Computed values

## double perovskite Ca₂FeOsO₆
Meep, on r2SCAN with the gap of HSE06 results
contrast of the mask's dense lines: 100 %
mask's difference in best focus between two pitches: 6.8 nm

## Cu12Au3Zn (P4/mmm)
r2SCAN results
electrons per atom (filled shells, Cu 3d): 9.8
band centre from the Fermi level (filled shells, Cu 3d): -2.87 eV
electrons per atom (filled shells, Au 5d): 9.7
band centre from the Fermi level (filled shells, Au 5d): -5.26 eV
electrons per atom (filled shells, Zn 3d): 10
band centre from the Fermi level (filled shells, Zn 3d): -7.71 eV

## ilmenite-type magnesium metastannate
r2SCAN results
rms displacement along one axis at 298 K (Mg): 0.072 Å
rms displacement along one axis at 298 K (Sn): 0.056 Å
rms displacement along one axis at 298 K (O): 0.070 Å

## KTlBe2Cl6 (C2/c)
r2SCAN+rVV10 results
field gradient Vzz (K): -1.32 ×10²¹ V/m²
field gradient's asymmetry (K): 0.66
quadrupole coupling size (K): 1.92 MHz
highest NQR line (K): 1.03 MHz
field gradient Vzz (Tl): -7.00 ×10²¹ V/m²
field gradient's asymmetry (Tl): 0.88

## Sr₃P₆O₆N₈ (No. 147), T = 300 K
r2SCAN results
lattice thermal conductivity: 3.2 W/(m K)
isotopically pure lattice thermal conductivity: 3.2 W/(m K)
lattice thermal conductivity in 100 nm grains: 2.5 W/(m K)
lattice thermal diffusivity: 1.5 mm²/s
isochoric heat capacity: 2.10 MJ/(m³ K)
heat capacity weighted anharmonic linewidth percent of frequency: 1.6

## YCu6O8Cl (Fm-3m), neutral Y interstitial, 32-atom cell, from the pure elements
PBEsol results
formation energy: -5.0 eV

## Tl₃Rh₃NpS₈ (No. 166)
r2SCAN results
electrons per atom (filled shells, Tl 6s): 1.8
band centre from the Fermi level (filled shells, Tl 6s): -5.42 eV
electrons per atom (filled shells, Tl 6p): 0.9
electrons per atom (filled shells, Rh 4d): 7.8
band centre from the Fermi level (filled shells, Rh 4d): -2.85 eV
electrons per atom (filled shells, Np 6d): 2.4

## CoRuAsO₆ (No. 163)
r2SCAN+U results
electron mass (in the ab plane): 1.6 m_e
electron mass (along c): 23 m_e

## CdSn7(SCN)8F8 (Cm)
HSE06+D3 results
net magnetic moment: 0.0 μB per atom

## CrSbS₄ (No. 12), T = 300 K
r2SCAN+rVV10 results
frequency below which heat is carried in 100 nm grains (50%): 92 cm-1
frequency below which heat is carried in 100 nm grains (90%): 172 cm-1

## Ti9N10 (P-4)
r2SCAN results
shear modulus: 173 GPa
Young's modulus: 425 GPa

## CaLaGa₃S₇ (No. 4)
r2SCAN results
energy above hull: 13 meV/atom
cohesive energy: 4.40 eV/atom
density: 3.54 g/cm³